Computed values

MnFe3Te4 [P-42m, No. 111] was studied in AM05, where its net magnetisation equals 0.37 μB per formula unit.
Cs2AgTaTe4 [Fddd] was studied in r²SCAN+rVV10, where its magnetic moment per formula unit equals 0.00 μB.
Within DFT (PBEsol), IrMn [C2/m, No. 12] is found to have a total magnetic moment of 0.00 μB per formula unit.
RbAgZrTe3 [P21/m, No. 11] was studied in r²SCAN+rVV10, where its net magnetic moment equals 0.00 μB/formula unit.
BaMn2O4 [P21/c, No. 14] was studied in r²SCAN+rVV10, where its net magnetisation equals 0.00 μB per formula unit.
CaCu3Si4O12 [Im-3, No. 204] was studied in DFT (r2SCAN), where its total spin moment per formula unit equals 3.0 μB.
Nb3Pd2Te [I4/mmm] was studied in DFT (r2SCAN), where its magnetic moment per formula unit equals 0.00 μB.
Na2NiFeO4 [Pc, No. 7] was studied in r²SCAN+U (remark: the magnetic order is undecided), where its total magnetic moment equals 6.0 μB per formula unit.
RuI2F4 [C2/m] was studied in r²SCAN+rVV10, where its magnetic moment per formula unit equals 0.00 μB.
Within DFT (r2SCAN), CoFeS4 [P21/c, No. 14] is found to have a magnetic moment of 1.00 μB/formula unit.
Within hybrid DFT (HSE06), SrPdF4 [I4/mcm] is found to have a net magnetisation of 0.00 μB per formula unit.
K2ZrSe3 [C2/m, No. 12] was studied in DFT (r2SCAN), where its net magnetic moment equals 0.00 μB per formula unit.